Calculations on Sc2Ta2N (P4/nmm) with r2SCAN yield a unit cell volume of 664.8 Å³, a number of atoms in the cell of 40 and a volume per atom of 16.62 Å³.
Calculations on GaAuMn6Nb4 (P-3m1) with r2SCAN yield a volume of the conventional unit cell (Z = 1) of 184.1 Å³.
Calculations on RhPdSrGe2 (I-4m2) with PET-OMat-S (machine-learned potential) yield a volume of the unit cell (10 atoms) of 199.2 Å³.
Calculations on Au5Ni4 (I4/mmm) with PBEsol yield a unit cell volume of 254.0 Å³, a number of formula units Z of 2 and a volume per atom of 14.11 Å³.
With PBEsol+D3, we obtain for Zn5MgS3Se3 (P3m1) a unit cell volume of 255.0 Å³ and a number of formula units Z of 1.
Calculations on ZrTi2C3 (P-3m1) with PBE yield a unit cell volume (6 atoms) of 66.88 Å³.
Calculations on SnAlNi6 (P4/mmm) with r2SCAN yield a unit cell volume of 94.08 Å³, a number of formula units Z of 1 and a volume per atom of 11.76 Å³.
Calculations on Hf2Nb2C3N (Pmmm) with PBEsol yield a unit-cell volume of 91.73 Å³ and a number of atoms in the cell of 8.